According to r2SCAN meta-GGA, AlIn2 (space group P21/m) has a total spin moment of 0.00 μB/formula unit. At the r2SCAN meta-GGA level, LaFeO3 (space group R-3c) (remark: other calculations of this phase find no net moment) shows a total spin moment of 4.01 μB/formula unit. According to r2SCAN meta-GGA, Cu2O2Sr2Te2Zn (space group I4/mmm) has a total spin moment of 0.00 μB/formula unit. According to r²SCAN+rVV10, MnRb2S2 (space group Ibam) has a total spin moment of 0.00 μB/formula unit. At the r²SCAN+rVV10 level, As2BiCl2V (space group Pm) (remark: another spin order may be lower) shows a total spin moment of 1.99 μB/formula unit. According to revPBE+D3, HgCr2Se4 (space group Fd-3m) (remark: D3 may have made this false) has a total spin moment of 6.00 μB/formula unit. At the r²SCAN+rVV10 level, B6HfSc2 (space group R-3m) shows a total spin moment of 0.00 μB/formula unit. According to vdW-DF3-opt2, As2Pb3 (space group R-3m) has a total spin moment of 0.00 μB/formula unit. At the r²SCAN+rVV10 level, IrO5Ta (space group P4/nmm) shows a total spin moment of 0.00 μB/formula unit. According to r2SCAN meta-GGA, Lu2Rh3Sn (space group P63/mmc) has a total spin moment of 0.00 μB/formula unit. According to r²SCAN+U, Zn2GeO4 (space group I-42d) has a total spin moment of 0.00 μB/formula unit. At the r²SCAN+SOC level, Ba2LaFeO6 (space group Fm-3m) (remark: not the ground state) shows a total spin moment of 3.0 μB/formula unit. At the r²SCAN+rVV10 level, Te5VY2 (space group Pbam) shows a total spin moment of 0.00 μB/formula unit. According to DFT (PBEsol), FeRuPd2 (space group P3m1) (remark: another spin order may be lower) has a total spin moment of 2.00 μB/formula unit. At the HSE06+D3 level, Ba2C6Cs2Mg3O18 (space group R-3) shows a total spin moment of 0.00 μB/formula unit. According to LDA+U, PoTb (space group Fm-3m) (remark: other calculations of this phase find no net moment) has a total spin moment of 5.72 μB/formula unit. According to r2SCAN meta-GGA, CoNiP2Zr4 (space group Pm) has a total spin moment of 0.00 μB/formula unit. At the r2SCAN meta-GGA level, ScZr2N (space group Cmmm) shows a total spin moment of 0.00 μB/formula unit. At the r2SCAN meta-GGA level, Na2PdH4 (space group P4/mmm) shows a total spin moment of 0.00 μB/formula unit. At the r2SCAN meta-GGA level, bismuth ruthenium oxide (space group Fd-3m) shows a total spin moment of 0.00 μB/formula unit. According to r²SCAN+rVV10, tricopper silicide (space group Pmmn) has a total spin moment of 0.00 μB/formula unit. According to r2SCAN meta-GGA, TiBe (space group Cmcm) has a total spin moment of 0.6 μB/formula unit. According to r2SCAN meta-GGA, SrCa3Co (space group P21/m) has a total spin moment of 0.00 μB/formula unit. According to r2SCAN meta-GGA, AlGeP (space group R3m) has a total spin moment of 0.00 μB/formula unit. At the r²SCAN+U level, Mn2O6U (space group P42/mnm) shows a total spin moment of 0.00 μB/formula unit. At the r²SCAN+rVV10 level, P2Sn2Sr (space group R-3m) shows a total spin moment of 0.00 μB/formula unit. According to r2SCAN meta-GGA, GeS4Sc2 (space group Pnma) has a total spin moment of 0.00 μB/formula unit. At the r²SCAN+rVV10 level, CCl7Tc (space group C2/m) shows a total spin moment of 0.00 μB/formula unit. According to r²SCAN+U, O32TiW7Zn16 (space group C2) has a total spin moment of 0.00 μB/formula unit. At the PBEsol+SOC level, CoCuPt4Ru2 (space group P4/mmm) (remark: another spin order may be lower) shows a total spin moment of 3.91 μB/formula unit. At the r²SCAN+rVV10 level, KMnNa2S4 (space group I-42m) shows a total spin moment of 0.00 μB/formula unit. At the r2SCAN meta-GGA level, CFe2P2Sc2 (space group C2/m) shows a total spin moment of 0.00 μB/formula unit.